According to DFT-r2SCAN, Sc<sub>2</sub>InYN<sub>4</sub> (R3m) has a volume of the unit cell (hexagonal axes, Z = 3) of 299.8 Å³.
At the DFT-PBE level, Pt2BeAg (No. 225) shows a volume of the conventional unit cell (16 atoms) of 232.1 Å³.
At the DFT-r2SCAN level, Ba2ZnWO6 (Fm-3m) shows a unit cell volume (Z = 4) of 538.4 Å³.
According to DFT-PBEsol, Sr<sub>12</sub>Ag<sub>2</sub>InGa (Cmmm) has a unit cell volume of 1290 Å³ and a number of formula units Z of 2.
According to r2SCAN+U, Cs2Co2PaO6 (P21/m) has a unit cell volume of 418.2 Å³ and a number of formula units Z of 2.
According to optB88-vdW, GeTiO4 (P321) (remark: doubtful: the cell isn't fully relaxed) has a cell volume (Z = 2) of 230.2 Å³ and a volume per atom of 19.18 Å³.
At the PET-MAD-S 1.6 (machine-learned potential) level, LiInTe2 (P3m1) shows a unit-cell volume of 131.4 Å³ and a number of formula units Z of 1.
At the DFT-PBEsol level, phase III KNO<sub>3</sub> shows a volume of the conventional unit cell (hexagonal axes, Z = 3) of 228.3 Å³.
According to DFT-r2SCAN, Y<sub>3</sub>Pd<sub>3</sub>Al<sub>2</sub>Cd (Amm2) has a cell volume (18 atoms) of 368.4 Å³ and a volume per atom of 20.47 Å³.
At the r2SCAN+rVV10 level, IrCo2Al4 (R-3m) shows a volume of the unit cell (hexagonal axes) of 279.0 Å³ and a number of atoms in the cell of 21.
According to DFT-PBE, HgF<sub>2</sub> (Fm-3m) has a unit cell volume (Z = 4) of 180.5 Å³.
At the DFT-r2SCAN level, Zr<sub>4</sub>Nb<sub>2</sub>CN<sub>5</sub> (P-3m1) shows a conventional cell volume of 140.5 Å³, a number of atoms in the cell of 12 and a volume per atom of 11.71 Å³.